Computed values

compound & symmetry & system & method & one-dimensional root-mean-square displacement of tin at 298 K from r2SCAN [Å] \\
\hline
Hf2IrCuSn2 & I-42d, tetragonal & element: Sn & r2SCAN, harmonic & 0.066 \\